Simulation summary

DFT (r2SCAN) gives a (1 3 0) slab of Sc$_2$BaSi$_3$O$_{10}$ (space group P2$_1$/m, monoclinic) (O-terminated, with O and O beneath, from the bulk band edges) a surface electron affinity χ of 2.16 eV.
DFT (r2SCAN) gives the (110) surface of HfNiGe (space group F-43m) (8.2 Å film) a surface electron affinity χ of 3.97 eV.
DFT (PBEsol) predicts that a (0 1 0) slab of ordered GaP$_{0.5}$As$_{0.5}$ (space group P2$_1$/m, monoclinic) (9.8 Å thin film) has a surface electron affinity χ of 4.25 eV.
hybrid DFT (HSE06) predicts that a (1 1 0) slab of ordered Cd$_{0.125}$Zn$_{0.875}$Se (space group F-43m, cubic) (Se-terminated, with Zn$_4$Se$_2$ beneath, from the bulk band edges) has a surface electron affinity χ of 4.07 eV.
hybrid DFT (HSE06) predicts that a (1 1 0) slab of InCu$_2$BSe$_4$ (space group I-4, tetragonal) (Se-terminated, with CuB beneath, from the bulk band edges) has a surface electron affinity χ of 4.10 eV.
DFT (r2SCAN) predicts that a (0001) slab of Sc$_2$S$_3$O$_{12}$ (space group R-3c, rhombohedral) (Sc-terminated, with 3 O beneath, from the bulk band edges) has a surface electron affinity χ of 2.78 eV.
DFT (r2SCAN) predicts that a (1 1 0) slab of Al$_2$Cu$_2$TeSe$_3$ (space group C2, monoclinic) (Cu-terminated, with Se beneath, from the bulk band edges) has a surface electron affinity χ of 3.76 eV.
PBEsol+D3 predicts that a (1 1 0) slab of ordered MgS$_{0.5}$Se$_{0.5}$ (space group I-42d, tetragonal) (10.2 Å thin film) has a surface electron affinity χ of 3.13 eV.
DFT (r2SCAN) gives a (1 1 0) slab of alpha-Li$_2$O (terminated by a half-occupied layer of Li$_2$O, with Li$_2$O beneath, from the bulk band edges) a surface electron affinity χ of -0.75 eV.
hybrid DFT (HSE06) gives a (2 1 0) slab of ordered Mg$_{0.75}$Hg$_{0.25}$S (space group P-43m, cubic) (terminated by a half-occupied layer of Mg, with S beneath, from the bulk band edges) a surface electron affinity χ of 3.83 eV.
hybrid DFT (HSE06) predicts that a (1 0 0) slab of RbCsH$_2$Cl$_4$ (space group I422, tetragonal) (14.3 Å thin film) has a surface electron affinity χ of 1.36 eV.
DFT (r2SCAN) predicts that a (31-42) slab of Sr$_3$YB$_3$O$_9$ (space group R-3, rhombohedral) (O-terminated, with O, O and BO beneath, from the bulk band edges) has a surface electron affinity χ of 0.38 eV.
r2SCAN+rVV10 gives a (1 0 0) slab of barium yttrium gallium telluride Ba$_2$YGaTe$_5$ (space group Cmc2$_1$, orthorhombic) (terminated by a half-occupied layer of Ba$_2$YGaTe$_5$, with Ba$_2$YGaTe$_5$ beneath, from the bulk band edges) a surface electron affinity χ of 3.96 eV.
DFT (r2SCAN) gives a (0001) slab of PbSb2O6-type SrSb$_2$O$_6$ (terminated by a half-occupied layer of Sr, with 3 O beneath, from the bulk band edges) a surface electron affinity χ of 1.49 eV.
hybrid DFT (HSE06) gives a (1 1 0) slab of hafnium vanadium oxide HfV$_2$O$_6$ (space group C2/m, monoclinic) (9.7 Å thin film) a surface electron affinity χ of 3.73 eV.
DFT (r2SCAN) predicts that a (1 0 -1) slab of calcium bismuth oxide CaBi$_2$O$_4$ (space group C2/c, monoclinic) (O-terminated, with O and Ca$_2$Bi$_2$ beneath, from the bulk band edges) has a surface electron affinity χ of 2.15 eV.